First-principles data

| compound | space group | functional | remark | result |
|---|---|---|---|---|
| tetragonal CoSiY | #129 | r2SCAN | - | maximum local magnetic moment 0.93 μB; saturation magnetization 0.00 T; magnitude of the spin polarization at the Fermi level 0.00 %; energy gain of the FM state over the most stable alternative spin configuration -17 meV per magnetic atom |
| orthorhombic BNi3O5 | #55 | r²SCAN+U | - | maximum local magnetic moment 1.72 μB; saturation magnetization 0.43 T; magnitude of the spin polarization at the Fermi level 100 %; energy gain of the FM state over the most stable alternative spin configuration -9 meV per magnetic atom |
| triclinic Ca5Nb3O12 | #2 | r2SCAN | - | maximum local magnetic moment 0.29 μB; saturation magnetization 0.00 T; energy gain of the FM state over the most stable alternative spin configuration -33 meV per magnetic atom |
| FeBSe3 | C2/m | r²SCAN+rVV10 | the magnetic order is undecided | maximum local magnetic moment 1.96 μB; saturation magnetization 0.00 T; magnitude of the spin polarization at the Fermi level 0.00 %; energy gain of the FM state over the most stable alternative spin configuration -2 meV per magnetic atom |
| orthorhombic GdO4V2 | #62 | HSE06 | - | maximum local magnetic moment 6.85 μB; saturation magnetization 0.00 T; energy gain of the FM state over the most stable alternative spin configuration -51 meV per magnetic atom |
| Sr2CoN2 | I4/mmm | r2SCAN | - | maximum local magnetic moment 2.06 μB; saturation magnetization 0.00 T; energy gain of the FM state over the most stable alternative spin configuration -11 meV per magnetic atom |
| SnGeC | P-1 | r2SCAN | - | maximum local magnetic moment 0.16 μB; saturation magnetization 0.00 T; magnitude of the spin polarization at the Fermi level 0.00 %; energy gain of the FM state over the most stable alternative spin configuration -6 meV per magnetic atom |
| GaV2O4 | I41/amd | r²SCAN+U | - | maximum local magnetic moment 1.83 μB; saturation magnetization 0.00 T |